Computed values

Compound  Space group  Functional  Result
IrRuCaSi₂  I-4m2, tetragonal  DFT-r2SCAN  Vzz(Si) 1.85 ×10²¹ V/m²; EFG asymmetry (Si) 0.38
CuZrLa  Cmcm, orthorhombic  DFT-r2SCAN  Vzz(La) 8.20 ×10²¹ V/m²; EFG asymmetry (La) 0.20; size of the La NMR quadrupolar coupling CQ 40.8 MHz; highest nuclear quadrupole resonance frequency of lanthanum 8.72 MHz; Vzz(Zr) 5.46 ×10²¹ V/m²; EFG asymmetry (Zr) 0.79
MnRa₃N₃  P6₃/m, hexagonal  r2SCAN+rVV10  Vzz(N) 2.74 ×10²¹ V/m²; EFG asymmetry (N) 0.35; size of the N NMR quadrupolar coupling CQ 1.36 MHz; highest nuclear quadrupole resonance frequency of nitrogen 1.14 MHz
BiTi₂  I4/mmm, tetragonal  DFT-r2SCAN  Vzz(Bi) -14.7 ×10²¹ V/m²; EFG asymmetry (Bi) 0.04; size of the Bi NMR quadrupolar coupling CQ 150 MHz; highest nuclear quadrupole resonance frequency of bismuth 25.0 MHz
Cu₄Pd₄Fe  I4/mmm, tetragonal  DFT-r2SCAN  Vzz(Fe) 2.50 ×10²¹ V/m²; EFG asymmetry (Fe) 0.00; Vzz(Pd) 4.70 ×10²¹ V/m²; EFG asymmetry (Pd) 0.18; size of the Pd NMR quadrupolar coupling CQ 75.0 MHz; highest nuclear quadrupole resonance frequency of palladium 22.4 MHz
Ni₉ZrSc₂  P6₃/mmc, hexagonal  DFT-r2SCAN  Vzz(Sc) 0.21 ×10²¹ V/m²; EFG asymmetry (Sc) 0.00; size of the Sc NMR quadrupolar coupling CQ 1.10 MHz; highest nuclear quadrupole resonance frequency of scandium 0.236 MHz; Vzz(Zr) 7.86 ×10²¹ V/m²; EFG asymmetry (Zr) 0.00
Ti₃TeI₄Br₃  P3m1, trigonal  r2SCAN+U+rVV10  Vzz(Br) -17.3 ×10²¹ V/m²; EFG asymmetry (Br) 0.48; size of the Br NMR quadrupolar coupling CQ 129 MHz; highest nuclear quadrupole resonance frequency of bromine 67.1 MHz
Ag₂RbF₇  C2/c, monoclinic  DFT-r2SCAN  Vzz(Rb) 2.09 ×10²¹ V/m²; EFG asymmetry (Rb) 0.14; size of the Rb NMR quadrupolar coupling CQ 6.74 MHz; highest nuclear quadrupole resonance frequency of rubidium 3.38 MHz; Vzz(Ag) -25.1 ×10²¹ V/m²; EFG asymmetry (Ag) 0.03